DFT results

With DFT (r2SCAN), we obtain for CaHg$_3$ (P6$_3$/mmc, #194) a volume-normalised absorption cross-section of a small spherical particle in water over 400–700 nm of 20 μm²/μm³ and a volume-normalised absorption cross-section of a small spherical particle in water over 700–1350 nm of 4.4 μm²/μm³. With r²SCAN+rVV10, we obtain for rhombohedral Sb a volume-normalised absorption cross-section of a small spherical particle in water over 400–700 nm of 6.7 μm²/μm³ and a volume-normalised absorption cross-section of a small spherical particle in water over 700–1350 nm of 2.2 μm²/μm³. With DFT (r2SCAN), we obtain for TiTaPd4 (P4/mmm) a volume-normalised absorption cross-section of a small spherical particle in water over 400–700 nm of 7.0 μm²/μm³ and a volume-normalised absorption cross-section of a small spherical particle in water over 700–1350 nm of 5.5 μm²/μm³. Calculations on Li$_6$PaO$_6$ (R$\bar{3}$m, #166) with DFT (r2SCAN) yield a volume-normalised absorption cross-section of a small spherical particle in water over 400–700 nm of 8.0 μm²/μm³ and a volume-normalised absorption cross-section of a small spherical particle in water over 700–1350 nm of 8.5 μm²/μm³. Calculations on Nb$_2$NiRh$_2$ (C2/m, #12) with DFT (r2SCAN) yield a volume-normalised absorption cross-section of a small spherical particle in water over 400–700 nm of 9.5 μm²/μm³ and a volume-normalised absorption cross-section of a small spherical particle in water over 700–1350 nm of 3.6 μm²/μm³. Calculations on ScNbFe$_4$ (F$\bar{4}$3m, #216) with DFT (r2SCAN) yield a volume-normalised absorption cross-section of a small spherical particle in water over 400–700 nm of 12 μm²/μm³ and a volume-normalised absorption cross-section of a small spherical particle in water over 700–1350 nm of 3.5 μm²/μm³. With DFT (r2SCAN), we obtain for LaSi$_{10}$ (P6$_3$/mmc, #194) a volume-normalised absorption cross-section of a small spherical particle in water over 400–700 nm of 8.1 μm²/μm³ and a volume-normalised absorption cross-section of a small spherical particle in water over 700–1350 nm of 3.0 μm²/μm³. With DFT (r2SCAN), we obtain for SrMg$_4$Ga (Cmcm, #63) a volume-normalised absorption cross-section of a small spherical particle in water over 400–700 nm of 14 μm²/μm³ and a volume-normalised absorption cross-section of a small spherical particle in water over 700–1350 nm of 5.2 μm²/μm³. With DFT (r2SCAN), we obtain for BaCa3Al8 (P3m1) a volume-normalised absorption cross-section of a small spherical particle in water over 400–700 nm of 15 μm²/μm³ and a volume-normalised absorption cross-section of a small spherical particle in water over 700–1350 nm of 4.9 μm²/μm³. With DFT (r2SCAN), we obtain for Sc$_2$MgPt$_2$ (P4/mbm, #127) a volume-normalised absorption cross-section of a small spherical particle in water over 400–700 nm of 21 μm²/μm³ and a volume-normalised absorption cross-section of a small spherical particle in water over 700–1350 nm of 5.5 μm²/μm³. With DFT (r2SCAN), we obtain for Ti$_4$ON$_3$ (Pm$\bar{3}$m, #221) a volume-normalised absorption cross-section of a small spherical particle in water over 400–700 nm of 55 μm²/μm³ and a volume-normalised absorption cross-section of a small spherical particle in water over 700–1350 nm of 1.5 μm²/μm³. With DFT (r2SCAN), we obtain for L12 LuAl$_3$ a volume-normalised absorption cross-section of a small spherical particle in water over 400–700 nm of 8.9 μm²/μm³ and a volume-normalised absorption cross-section of a small spherical particle in water over 700–1350 nm of 5.5 μm²/μm³.